ScHfInGa (P4mm) by r²SCAN => magnetic moment per formula unit 0.6 μB
SrNi2F6 (P-31m) by optPBE-vdW => total spin moment per formula unit 4.00 μB
AgSnF8 (C2) by r²SCAN => total spin moment 0.00 μB per formula unit
Ba2SiMnS6 (P-3m1) by GGA-PBEsol (remark: another spin order may be lower) => M_tot per f.u. 2.98 μ_B